Computed values

K₂BrF [#123] was studied in GGA-PBEsol (remark: doubtful: the cell and its end members may not have kept one structure), where its energy of mixing from KF and KBr in the Fm-3m structure equals 163.3 meV/atom.

Within LDA, K₄BrF₃ [#221] (remark: doubtful: the cell and its end members may not have kept one structure) is found to have an energy of mixing from KF and KBr in the Fm-3m structure of 198.6 meV/atom.